DFT results

When AgAl$_2$CuSe$_4$ [I$\bar{4}$, tetragonal] is calculated with DFT (LDA), the enthalpy of formation is -0.59 eV per atom.